Crystal	Symmetry	Functional	Result
AgCoF6K2	Fm-3m	PBE	cell volume (Z = 4) 627.8 Å³; volume per atom 15.69 Å³
Co11Mo2NiTa2	Amm2	PBEsol	cell volume 362.2 Å³; number of formula units Z 2
karrooite (MgO5Ti2)	-	revPBE	cell volume 379.8 Å³; number of atoms in the cell 32
AsHgK	P63/mmc	r2SCAN	cell volume (6 atoms) 179.3 Å³
rhombohedral BaO3Ti	-	vdW-DF3-opt2	cell volume (hexagonal axes) 195.3 Å³; number of formula units Z 3
Au2ScY	Fm-3m	r²SCAN+rVV10	cell volume 336.2 Å³; number of atoms in the cell 16; volume per atom 21.01 Å³
W2O2(PO4)(P2O7)	P21/c	r²SCAN+U	cell volume 1123 Å³; number of formula units Z 4; volume per atom 15.60 Å³
Co4Ga3Mn	Pmmm	PET-OMat-S (machine-learned potential)	cell volume 95.24 Å³; number of atoms in the cell 8
scheelite-type O4PYb	-	r2SCAN	cell volume 251.8 Å³; number of atoms in the cell 24; volume per atom 10.49 Å³
InBi	P4/nmm	MS0	cell volume 119.7 Å³; number of formula units Z 2; volume per atom 29.91 Å³
Ti3Si	Fm-3m	HISS	cell volume (16 atoms) 245.3 Å³
AgSe3Sn2	Immm	r2SCAN	cell volume 293.2 Å³; number of formula units Z 2
GdKS2	R-3m	PBEsol	cell volume (hexagonal axes) 307.3 Å³; number of atoms in the cell 12
Y6ZrO12	R-3	r²SCAN+rVV10	cell volume (hexagonal axes) 781.5 Å³; number of formula units Z 3
In4S2SeTe	P1	r²SCAN+D3(BJ)	cell volume 479.0 Å³; number of formula units Z 2
La3Rh8Pd	R-3m	r2SCAN	cell volume (hexagonal axes) 655.2 Å³; number of atoms in the cell 36
AlCLa3	Pm-3m	HISS	cell volume 143.5 Å³; number of formula units Z 1
GaIr2Ti	I4/mmm	PET-OMat-S (machine-learned potential)	cell volume 117.0 Å³; number of atoms in the cell 8
InNi4SbSn2	Pmm2	PET-OMat-S (machine-learned potential)	cell volume 133.4 Å³; number of formula units Z 1
GeSi10C	P3m1	MACE-MPA-0 (machine-learned potential)	cell volume (12 atoms) 228.8 Å³
Ru2AgNiAl4	P4mm	PBEsol	cell volume (8 atoms) 108.2 Å³
BrH2LaO2	P21/m	r2SCAN	cell volume (12 atoms) 170.9 Å³
YRhNpO6	P-31c	r²SCAN+U	cell volume 239.2 Å³; number of atoms in the cell 18
BaSrF4	Pmn21	PET-OMat-S (machine-learned potential)	cell volume 207.8 Å³; number of atoms in the cell 12